Calculations on the scandium oxide Sc6O5 (C2/m, No. 12) with r²SCAN yield an energy above the hull (EAH) of 72 meV/atom, a cohesive energy of 6.34 eV atom⁻¹, a density of states at the Fermi energy of 0.47 per eV per atom, a bare Sommerfeld coefficient of 12.3 mJ/(mol K²) and a mass density of 4.37 g/cm^3.
With r²SCAN, we obtain for TbZnSn intermetallic (P6_3/mmc, No. 194) (remark: 4f levels left out) an energy above the hull (EAH) of 0.0 meV/atom, a density of states at the Fermi energy of 0.15 per eV per atom, a bare Sommerfeld coefficient of 1.08 mJ/(mol K²), a mass density of 8.21 g/cm^3 and a ΔHf (incl. SOC) of -0.700 eV atom⁻¹.
With r²SCAN, we obtain for Pd3AuSn2 intermetallic (P-3m1, No. 164) an energy above the hull (EAH) of 46 meV/atom, a cohesive energy of 4.09 eV atom⁻¹, a density of states at the Fermi energy of 0.38 per eV per atom, a bare Sommerfeld coefficient of 5.40 mJ/(mol K²), a mass density of 12.04 g/cm^3 and a ΔHf (incl. SOC) of -0.380 eV atom⁻¹.
With PBEsol+DMFT, we obtain for TiPS (P4/nmm, No. 129) a linear specific heat coefficient γ of 4.422 mJ/(mol K²).
With PBEsol+DMFT, we obtain for VIrMn intermetallic (P6_3/mmc, No. 194) a linear specific heat coefficient γ of 10.200 mJ/(mol K²).
With PBEsol+DMFT at 600 K with a fixed double counting, we obtain for TiV5ZnGa (Cmmm) (double counting: fixed, bands: pbesol, kelvin: 600) a smaller of the magnetic-ion shares of the valence and conduction band edge states in DMFT, taken as 0 when no gap exists or a wide band sets it of 0.00 % and an electronic heat capacity coefficient by DMFT of 51.2 mJ/(mol K²).
Calculations on Zr2Au3Al2 intermetallic (C2/m, No. 12) with r²SCAN yield an energy above the hull (EAH) of 69 meV/atom, a cohesive energy of 4.70 eV atom⁻¹, a density of states at the Fermi energy of 0.37 per eV per atom, a bare Sommerfeld coefficient of 6.02 mJ/(mol K²), a mass density of 10.81 g/cm^3 and a ΔHf (incl. SOC) of -0.611 eV atom⁻¹.
With r²SCAN, we obtain for HfCoPd2 intermetallic (P4/mmm, No. 123) an energy above the hull (EAH) of 134 meV/atom, a cohesive energy of 5.36 eV atom⁻¹, a density of states at the Fermi energy of 0.32 per eV per atom, a bare Sommerfeld coefficient of 3.04 mJ/(mol K²), a mass density of 12.55 g/cm^3 and a ΔHf (incl. SOC) of -0.536 eV atom⁻¹.